- Tl2Cu2ZrSe4 (C2/m): r2SCAN meta-GGA unit cell volume (18 atoms) 425.5 Å³, volume per atom 23.64 Å³
- KCsH2F4 (I422): DFT-LDA volume of the unit cell 236.0 Å³, number of atoms in the cell 16
- Al2Na2SiGe (P4mm): PET-OMat-S (machine-learned potential) unit cell volume 128.1 Å³, number of atoms in the cell 6
- RuRhAl2 (P4/mmm): DFT (PBE) cell volume V 54.00 Å³, number of formula units Z 1
- Si2N2O (Cmc21): PET-OMAD-S (machine-learned potential) unit cell volume (20 atoms) 240.0 Å³, volume per atom 12.00 Å³
- W2NbHfSi2 (Amm2): DFT (PBEsol) unit cell volume (12 atoms) 189.7 Å³
- PdTl2Br6 (R-3): r2SCAN+rVV10 conventional cell volume (hexagonal axes) 784.9 Å³, number of atoms in the cell 27
- InAlLa2O6 (P21/c): DFT (PBEsol) conventional cell volume 247.8 Å³, number of atoms in the cell 20
- Mo5Nb3N8 (Cm): PET-MAD-S 1.6 (machine-learned potential) volume of the unit cell 332.7 Å³, number of formula units Z 2
- Zr4TiC5 (C2/m): DFT (PBE) unit cell volume 250.0 Å³, number of atoms in the cell 20
- Mg4Zn3Se5Te2 (R3m): DFT (PBEsol) unit-cell volume (hexagonal axes) 874.8 Å³, number of atoms in the cell 42
- NiIrCo2Si4 (Pm): DFT (PBEsol) unit-cell volume (Z = 1) 97.19 Å³
- Cs2Cu2SSe (Amm2): r2SCAN meta-GGA volume of the conventional unit cell 423.7 Å³, number of formula units Z 2
- In2MgCa (Fm-3m): DFT-LDA volume of the unit cell (Z = 4) 375.7 Å³, volume per atom 23.48 Å³
- TaRbB2O6 (Pmn21): r2SCAN meta-GGA volume of the unit cell 279.8 Å³, number of formula units Z 2
- MgNiGa (P4/nmm): DFT (PBEsol) conventional cell volume 93.90 Å³, number of formula units Z 2
- ZrGa4C4 (P-3m1): r2SCAN meta-GGA unit cell volume (18 atoms) 223.9 Å³, volume per atom 12.44 Å³
- AlMg (Fd-3m): PET-MAD-S 1.6 (machine-learned potential) unit-cell volume 601.4 Å³, number of formula units Z 16
- LiBiW2O8 (I-4): HSE06 hybrid DFT cell volume 309.8 Å³, number of atoms in the cell 24, volume per atom 12.91 Å³
- Rb4Al3In3 (Imm2): r2SCAN meta-GGA unit cell volume 708.2 Å³, number of atoms in the cell 20
- Nd2SbO2 (I4/mmm): PET-OMat-S (machine-learned potential) unit cell volume (Z = 2) 221.2 Å³
- YMg4Se5 (I4/mmm): r2SCAN meta-GGA unit-cell volume (20 atoms) 430.7 Å³, volume per atom 21.53 Å³
- Sc3AgGa5 (P-62m): DFT-LDA unit cell volume 152.1 Å³, number of formula units Z 1, volume per atom 16.90 Å³
- ScTe5 (Cmcm): HSE06 hybrid DFT cell volume (24 atoms) 854.4 Å³
- GeSb2Se2Te2 (Imm2): DFT (PBEsol) unit-cell volume (Z = 2) 399.7 Å³, volume per atom 28.55 Å³
- Ga2Al2ScN5 (Imm2): PET-OMAD-S (machine-learned potential) unit cell volume (20 atoms) 230.8 Å³
- NaTl-type InNa: MACE-MPA-0 (machine-learned potential) cell volume V 413.6 Å³, number of formula units Z 8
- CsCl-type InRh: optB88-vdW volume of the conventional unit cell (Z = 1) 34.42 Å³
- VMo2N3 (P3m1): r2SCAN meta-GGA volume of the unit cell 114.2 Å³, number of formula units Z 2, volume per atom 9.520 Å³
- ZnHg4Te5 (P1): PET-OMAD-S (machine-learned potential) unit-cell volume 331.8 Å³, number of formula units Z 1
- Cd2Hg2YCs (P-3m1): r2SCAN meta-GGA conventional cell volume 192.5 Å³, number of formula units Z 1
- ZnGeAl (P4mm): DFT-LDA unit cell volume 50.45 Å³, number of formula units Z 1